Calculated properties

- Ba₃Cu₂Fe₂O₅Se₂ [I4/mmm, tetragonal]: r2SCAN meta-GGA net magnetic moment μ 0.00 Bohr magnetons per atom
- ThPtSn [F4̄3m, cubic], (111) facet, Sn-terminated, with Pt beneath and, on the other side, Th-terminated, with Pt beneath: r2SCAN meta-GGA mean specific surface energy 1.49 J/m^2, occupied surface-state level above the bulk VBM 0.18 eV, surface LUMO depth below the bulk conduction band minimum 0.34 eV, mean surface stress (f_xx + f_yy)/2 (tension positive) 0.8 N/m
- θ-AlF₃, H interstitial defect, defect formation energy minimized over growth conditions: r²SCAN with HSE06 band edges defect formation energy of the +1 charge state for E_F at the valence band edge -2.94 eV, defect formation energy of the 0 charge state for E_F at the valence band edge 4.10 eV, defect formation energy of the -1 charge state for E_F at the valence band edge 10.68 eV
- Cu₂ZrSeS₂ [C2/m, monoclinic]: r2SCAN meta-GGA distance to the convex hull 6 meV per atom, cohesive energy E_c 4.63 eV per atom, density 5.18 g/cc
- Co₂FeSi [P4/mmm, tetragonal]: r2SCAN meta-GGA L* 78, CIELAB red-green coordinate a* -5, b* value 0.00, CIE 1976 a,b chroma 5
- BaSr₅Zn₄ [P4/mmm, tetragonal]: r2SCAN meta-GGA barium 5d density of states at the Fermi energy per eV per barium atom 1.43, strontium 4d density of states at the Fermi energy per eV per strontium atom 0.74, zinc 3d density of states at the Fermi energy per eV per zinc atom 0.004
- delafossite AgInO₂ [R3̄m, rhombohedral], vacancy on the In sublattice, equilibrated with the crystal's decomposition phases: r²SCAN with HSE06 band edges formation energy for E_F in the middle of the band gap 5.11 eV
- Sc₂ZrPd [P4/mmm, tetragonal], (001)-plane biaxial strain: -1%: optB86b-vdW (remark: doubtful: the average over energy may be far from the value at the Fermi level itself, and can even change the other way) D(E) averaged from about 0.2 eV below to about 0.2 eV above E_F 1.175 states/eV per atom
- MgPd₃Co₂ [P3̄m1, trigonal]: DFT (PBEsol) net magnetic moment μ 0.69 Bohr magnetons per atom
- Cs₂Te₂ [Pbam, orthorhombic]: r²SCAN+rVV10 shifted to the HSE06 gap n(0) 2.27, high-frequency dielectric constant ε_∞ 5.17, refractive index n (λ = 589 nm) 2.69, birefringence in the long-wavelength limit 0.416, refractive-index anisotropy at 589 nm 0.934, direct absorption onset at α = 1 μm⁻¹ 2.24 eV
- Sn₂Se₃S [Pm, monoclinic], at 600 kelvin: r²SCAN+rVV10 phononic part of the thermal conductivity 3.2 W m-1 K-1, lattice thermal conductivity κ_pure of isotopically pure material 3.2 W m-1 K-1, lattice thermal conductivity of a polycrystal with 100 nm grains 2.4 W m-1 K-1, lattice thermal diffusivity α_L 2.0 mm²/s, C_V/V 1.60 MJ/(m³ K), heat-capacity-weighted anharmonic phonon linewidth as a percentage of frequency 4.0
- Y₂MgRh₄Ge₃ [P4̄m2, tetragonal]: r2SCAN meta-GGA Im ε_inter at ħω = 0.5 eV 61, Im ε_inter at ħω = 0.75 eV 39, Im ε_inter at ħω = 1 eV 34, Im ε_inter at ħω = 1.25 eV 25, Im ε_inter at ħω = 1.5 eV 18, Im ε_inter at ħω = 2 eV 15
- Co₃Pt₄Ni [I4/mmm, tetragonal], (100) facet, 9.4 Å thick film: HSE06 hybrid DFT (remark: doubtful: it includes the strain energy of another functional's geometry) E_surf 1.74 J/m^2
- Cs₃CdCl₅ [I4/mcm, tetragonal]: r²SCAN with spin–orbit coupling valence-band spin-splitting energy 0.00 meV, valence-band spin-splitting coefficient α 0.00 eV Å, conduction-band spin splitting 0.00 meV, conduction band spin splitting parameter α_c 0.00 eV Å
- Sr₇H₁₂At₂ [P6̄, hexagonal]: r²SCAN shifted to the HSE06 gap direct absorption onset at α = 1 μm⁻¹ 4.52 eV, calculated absorption edge offset above E_g 0.45 eV, direct absorption onset at α = 10 μm⁻¹ 4.78 eV, α_dir(589 nm) 0.00 per μm, limiting efficiency of a 0.5-micrometre-thick solar cell based on the direct absorption spectrum 0.0 %
- L12 VRh₃(110)/orthorhombic AlGaN₂(100) [wurtzite (11-20)] contact, lattice match 3: r²SCAN+rVV10 with HSE06 band edges (remark: this method failed a lab check: a barrier's change between two metals on one substrate) n-type barrier height 2.04 eV, p-type barrier height 2.35 eV